Calculated properties

Pd2Ni in I4/mmm, spins alternating (101) planes | HSE03 (remark: doubtful: it includes the strain energy of another functional's geometry) | E − E(FM start) 43.45 meV per Ni atom
La2NiGaO6 (lanthanum nickel gallium oxide) in C2/m, nonmagnetic calculation | vdW-DF2 (remark: doubtful: it includes the strain energy of another functional's geometry) | E − E(FM start) 189.4 meV per Ni atom